DFT results

* Ca2Rh5B4 (Fmmm): r2SCAN meta-GGA plasma frequency 3.5 eV, r.m.s. band velocity at the Fermi level 0.40 ×10⁶ m/s, sum of the spin-up and spin-down DOS at the Fermi energy 0.41 per eV per atom, EPC constant λ 0.70, electron–phonon transport coupling constant λtr 0.60, energy below which phonons contribute 50% of the transport coupling constant λtr 23 meV
* Cs2LiInI4 (P2/m): r²SCAN+rVV10 calculated min. direct gap 2.955 eV
* Rb5I4Cl (Immm): r²SCAN+rVV10 distance to the convex hull 15 meV atom⁻¹, cohesive energy per atom 2.94 eV atom⁻¹, crystallographic density Dx 3.51 g/cm^3, spin-orbit-corrected formation energy per atom -1.798 eV atom⁻¹
* polonium dioxide (P6_3/mmc): r2SCAN meta-GGA (remark: the magnetic order is undecided) max. atomic moment 0.04 μB, saturation magnetisation μ_0M_s 0.02 T, abs(P(EF)) 82 %
* BaGdAgSe3 (Cmcm): r²SCAN+rVV10 electron effective mass mn* (density of states) 0.82 m0, conduction-band effective DOS at room temperature 1.9e+19 cm^-3, energy offset of the next same-spin conduction band 0.22 eV, effective hole mass 0.71 m0, effective hole mass for density of states calculations 0.77 m0, effective density of states in the valence band at room temperature 1.7e+19 cm^-3
* manganese(II) oxide (Cmc2_1), -1% biaxial strain in the (001) plane: r2SCAN meta-GGA highest Gamma-point phonon wavenumber of the calculated cell 509.4 cm^-1, largest single-site spin moment (m_max) 4.063 μB, E_strain 1.033 meV atom⁻¹, avg. in-plane stress (+ = tension) -1.288 GPa; vs expt.: unstrained MnO (Fm-3m): ordered moment 5 μB (for Mn, neutron diffraction)
* CdS(100) (F-43m)/AgGaS2(101) (I-42d) junction: r²SCAN+rVV10 interfacial work of separation 0.669 J/m², smallest cross-interface atomic separation 2.40 Å, dipole-induced potential shift at the interface -0.269 eV
* Cd2SnSiAs4 (I-42m): r²SCAN+rVV10 phonon contribution to the Helmholtz free energy (T = 50 K) 30 meV atom⁻¹, phonon contribution to the Helmholtz free energy (T = 100 K) 25 meV atom⁻¹, phonon contribution to the Helmholtz free energy (T = 200 K) 2 meV atom⁻¹, phonon contribution to the Helmholtz free energy (T = 298 K) -30 meV atom⁻¹, phonon contribution to the Helmholtz free energy (T = 600 K) -174 meV atom⁻¹, phonon contribution to the Helmholtz free energy (T = 1000 K) -424 meV atom⁻¹